Within LDA, CaNiF$_{6}$ (R-3, rhombohedral) (+1.5% uniaxial strain along [1-100]) is found to have a strain energy per atom of 0.220 meV atom⁻¹ and a tension-positive uniaxial stress of 0.403 GPa.